When TiPdSb in Pnma, orthorhombic is calculated with r²SCAN, the EFG Vzz (Ti) is -2.12 ×10²¹ V/m², the EFG asymmetry (Ti) is 0.52, the absolute value of eQV_zz/h at the titanium nucleus is 12.7 MHz, the Ti NQR frequency ν_NQR (highest line) is 2.64 MHz, the EFG Vzz (Pd) is -0.93 ×10²¹ V/m² and the EFG asymmetry (Pd) is 0.95.
We ran r²SCAN on Nb3MoIr4 in Pmmm and found that its EFG Vzz (Mo) is -1.36 ×10²¹ V/m² and its absolute value of eQV_zz/h at the molybdenum nucleus is 0.721 MHz.
When Y2Zn16Si in R3m, rhombohedral is calculated with r²SCAN, the EFG Vzz (Si) is -5.08 ×10²¹ V/m² and the EFG asymmetry (Si) is 0.00.
We ran r²SCAN on NbCo4In in F-43m, cubic and found that its EFG Vzz (Nb) is 0.00 ×10²¹ V/m², its EFG Vzz (Co) is -4.85 ×10²¹ V/m², its EFG asymmetry (Co) is 0.00, its absolute value of eQV_zz/h at the cobalt nucleus is 49.3 MHz, its Co NQR frequency ν_NQR (highest line) is 10.6 MHz and its EFG Vzz (In) is 0.00 ×10²¹ V/m².
When La5O4(SeO3)2Cl3 in C2/m, monoclinic is calculated with r²SCAN, the EFG Vzz (Se) is -36.5 ×10²¹ V/m² and the EFG asymmetry (Se) is 0.10.
When AgSn2 in I4/mcm is calculated with r²SCAN, the EFG Vzz (Ag) is -2.02 ×10²¹ V/m², the EFG asymmetry (Ag) is 0.00, the EFG Vzz (Sn) is 3.58 ×10²¹ V/m² and the EFG asymmetry (Sn) is 0.21.
When GeSb3Se6 in R3, rhombohedral is calculated with r2SCAN+rVV10, the EFG Vzz (Ge) is 0.16 ×10²¹ V/m², the EFG asymmetry (Ge) is 0.00, the absolute value of eQV_zz/h at the germanium nucleus is 0.774 MHz and the Ge NQR frequency ν_NQR (highest line) is 0.129 MHz.
When Ba2SrWO6 in Pn-3 is calculated with r²SCAN, the EFG Vzz (O) is 0.73 ×10²¹ V/m², the EFG asymmetry (O) is 0.83, the absolute value of eQV_zz/h at the oxygen nucleus is 0.450 MHz and the O NQR frequency ν_NQR (highest line) is 0.123 MHz.
When RbLiSnSb2 in I-4m2 is calculated with r2SCAN+rVV10, the EFG Vzz (Rb) is -0.20 ×10²¹ V/m², the EFG asymmetry (Rb) is 0.00, the absolute value of eQV_zz/h at the rubidium nucleus is 0.652 MHz, the Rb NQR frequency ν_NQR (highest line) is 0.326 MHz, the EFG Vzz (Li) is -0.09 ×10²¹ V/m² and the EFG asymmetry (Li) is 0.00.
When KAu5 in P6/mmm, hexagonal is calculated with r²SCAN, the EFG Vzz (K) is 1.75 ×10²¹ V/m², the EFG asymmetry (K) is 0.00, the absolute value of eQV_zz/h at the potassium nucleus is 2.56 MHz and the K NQR frequency ν_NQR (highest line) is 1.28 MHz.
We ran r²SCAN on BaMgAgGe2 in I-4m2, tetragonal and found that its EFG Vzz (Ba) is 4.78 ×10²¹ V/m², its EFG asymmetry (Ba) is 0.00, its absolute value of eQV_zz/h at the barium nucleus is 27.3 MHz, its Ba NQR frequency ν_NQR (highest line) is 13.6 MHz, its EFG Vzz (Mg) is -0.68 ×10²¹ V/m² and its EFG asymmetry (Mg) is 0.00.
When Ag6In3Ga2 in P-1, triclinic is calculated with r²SCAN, the EFG Vzz (Ga) is -7.27 ×10²¹ V/m², the EFG asymmetry (Ga) is 0.85, the absolute value of eQV_zz/h at the gallium nucleus is 30.0 MHz and the Ga NQR frequency ν_NQR (highest line) is 16.8 MHz.
When Sr3Mg in P4/mmm, tetragonal is calculated with r²SCAN, the EFG Vzz (Mg) is 0.20 ×10²¹ V/m², the EFG asymmetry (Mg) is 0.00, the absolute value of eQV_zz/h at the magnesium nucleus is 0.947 MHz and the Mg NQR frequency ν_NQR (highest line) is 0.284 MHz.
When Tl2CoBr2F2 in C2/m is calculated with r2SCAN+U+rVV10, the EFG Vzz (Tl) is -3.07 ×10²¹ V/m², the EFG asymmetry (Tl) is 0.88, the EFG Vzz (Co) is 8.41 ×10²¹ V/m², the EFG asymmetry (Co) is 0.86, the absolute value of eQV_zz/h at the cobalt nucleus is 85.4 MHz and the Co NQR frequency ν_NQR (highest line) is 16.8 MHz.
We ran r²SCAN on Ag3(AsF6)Cl2 in C2/m, monoclinic and found that its EFG Vzz (As) is -1.20 ×10²¹ V/m², its EFG asymmetry (As) is 0.59, its absolute value of eQV_zz/h at the arsenic nucleus is 9.04 MHz, its As NQR frequency ν_NQR (highest line) is 4.77 MHz, its EFG Vzz (Cl) is 7.84 ×10²¹ V/m² and its EFG asymmetry (Cl) is 0.55.
When NdZnSbO in P4/nmm, tetragonal is calculated with r²SCAN, the EFG Vzz (Zn) is -1.03 ×10²¹ V/m², the EFG asymmetry (Zn) is 0.00, the absolute value of eQV_zz/h at the zinc nucleus is 3.04 MHz, the Zn NQR frequency ν_NQR (highest line) is 0.912 MHz, the EFG Vzz (Sb) is 4.14 ×10²¹ V/m² and the EFG asymmetry (Sb) is 0.00.
When Ba2LaBiO6 in R-3, rhombohedral is calculated with r²SCAN, the EFG Vzz (Ba) is 6.78 ×10²¹ V/m², the EFG asymmetry (Ba) is 0.00, the absolute value of eQV_zz/h at the barium nucleus is 38.7 MHz, the Ba NQR frequency ν_NQR (highest line) is 19.4 MHz, the EFG Vzz (La) is 5.61 ×10²¹ V/m² and the EFG asymmetry (La) is 0.00.
When LiBaClF2 in Cmcm, orthorhombic is calculated with r²SCAN, the EFG Vzz (Li) is -0.39 ×10²¹ V/m², the EFG asymmetry (Li) is 0.10, the absolute value of eQV_zz/h at the lithium nucleus is 0.378 MHz, the Li NQR frequency ν_NQR (highest line) is 0.189 MHz, the EFG Vzz (Ba) is 7.37 ×10²¹ V/m² and the EFG asymmetry (Ba) is 0.29.
We ran r²SCAN on BaMg2Pd2Ga2 in R-3m, rhombohedral and found that its EFG Vzz (Ba) is -5.12 ×10²¹ V/m², its EFG asymmetry (Ba) is 0.00, its absolute value of eQV_zz/h at the barium nucleus is 29.2 MHz, its Ba NQR frequency ν_NQR (highest line) is 14.6 MHz, its EFG Vzz (Mg) is 1.26 ×10²¹ V/m² and its EFG asymmetry (Mg) is 0.00.
When NaCd2PuO6 in R3, rhombohedral is calculated with r2SCAN+U, the EFG Vzz (Na) is 0.29 ×10²¹ V/m², the EFG asymmetry (Na) is 0.00, the absolute value of eQV_zz/h at the sodium nucleus is 0.726 MHz and the Na NQR frequency ν_NQR (highest line) is 0.363 MHz.
When Pt2CoGa in I4/mmm is calculated with r²SCAN, the EFG Vzz (Co) is -2.13 ×10²¹ V/m², the EFG asymmetry (Co) is 0.00, the absolute value of eQV_zz/h at the cobalt nucleus is 21.6 MHz, the Co NQR frequency ν_NQR (highest line) is 4.63 MHz, the EFG Vzz (Ga) is -1.49 ×10²¹ V/m² and the EFG asymmetry (Ga) is 0.00.
When La3Ni2O7-2222 in Cmcm, orthorhombic is calculated with r2SCAN+U, the EFG Vzz (Ni) is 1.76 ×10²¹ V/m², the EFG asymmetry (Ni) is 0.04, the absolute value of eQV_zz/h at the nickel nucleus is 6.88 MHz and the Ni NQR frequency ν_NQR (highest line) is 3.44 MHz.
When CoTiTe2 in Cmce, orthorhombic is calculated with r2SCAN+rVV10, the EFG Vzz (Co) is 5.51 ×10²¹ V/m², the EFG asymmetry (Co) is 0.05, the absolute value of eQV_zz/h at the cobalt nucleus is 55.9 MHz, the Co NQR frequency ν_NQR (highest line) is 12.0 MHz, the EFG Vzz (Ti) is 4.61 ×10²¹ V/m² and the EFG asymmetry (Ti) is 0.10.
We ran r²SCAN on Mg2VPd8 in C2/m, monoclinic and found that its EFG Vzz (Mg) is -0.42 ×10²¹ V/m², its EFG asymmetry (Mg) is 0.28, its absolute value of eQV_zz/h at the magnesium nucleus is 2.03 MHz, its Mg NQR frequency ν_NQR (highest line) is 0.599 MHz, its EFG Vzz (V) is 1.56 ×10²¹ V/m² and its EFG asymmetry (V) is 0.67.